First-principles data

1. alpha-quartz germania, vacancy on the O sublattice neighboring an Y atom occupying a Ge lattice site: HSE06 (remark: a lower state of Y_Ge–v_O(+2) may be missing; shallow levels aren't counted) highest stable q 2 e
2. beta-Ga2O3 (C2/m), Be on Ga's site next to a vacancy of Ga: HSE06 (remark: Be_Ga–v_Ga(+1) can rearrange into a lower defect; a lower state of Be_Ga–v_Ga(+1) may be missing; Be_Ga–v_Ga can rearrange into a lower defect; shallow levels aren't counted) highest stable q 1 e
3. sphalerite-type cadmium telluride, vacancy on the Cd sublattice neighboring an I atom occupying a Te lattice site: HSE06 (remark: shallow levels aren't counted) highest stable q 1 e, lowest stable net charge -1 e
4. monoclinic hafnia, H interstitial neighboring a Zr atom occupying a Hf lattice site: HSE06 (remark: shallow levels aren't counted) highest stable q 1 e, lowest stable net charge -1 e
5. 4H-SiC (P63mc), Mg on Si's site next to N on C's site: HSE06 (remark: shallow levels aren't counted) highest stable q 1 e, lowest stable net charge -1 e
6. rutile tin dioxide (P42/mnm, #136), In atom occupying a Sn lattice site neighboring an Al atom occupying a Sn lattice site: HSE06 (remark: Al_Sn–In_Sn(+2) can rearrange into a lower defect; the host may rearrange around Al_Sn–In_Sn(+2); shallow levels aren't counted) highest stable q 2 e
7. wurtzite aluminum nitride (P63mc, #186), H interstitial neighboring a vacancy on the N sublattice: HSE06 (remark: the atom fills the vacancy; shallow levels aren't counted) highest stable q 2 e
8. diamond-cubic germanium, substitutional N impurity neighboring a substitutional Al impurity: HSE06 (remark: shallow levels aren't counted) highest stable q 0 e, lowest stable net charge -2 e